First-principles data

r²SCAN run on IrPTe in P2_1/c, #14 finished: cell volume = 231.9 Å³, number of atoms in the cell = 12
PBEsol run on ZnGeSe3 in R-3, #148 finished: cell volume (hexagonal axes, Z = 6) = 665.1 Å³
r²SCAN run on zinc-blende tin carbide finished: cell volume (8 atoms) = 128.6 Å³
r²SCAN run on Nb3TiC3 in R3m, #160 finished: cell volume (hexagonal axes, 21 atoms) = 257.9 Å³
r²SCAN run on CoTc3 in R-3m, #166 finished: cell volume (hexagonal axes) = 474.1 Å³, number of formula units Z = 9, volume per atom = 13.17 Å³
PBE run on Al3Cu3Pt2 in P-6m2, #187 finished: cell volume = 121.4 Å³, number of formula units Z = 1, volume per atom = 15.18 Å³
r2SCAN+rVV10 run on antimony tribromide in Pnma, #62 finished: cell volume (Z = 4) = 531.7 Å³
SevenNet-l3i5 (machine-learned potential) run on hcp rhenium in P6_3/mmc, #194 finished: cell volume = 30.18 Å³, number of atoms in the cell = 2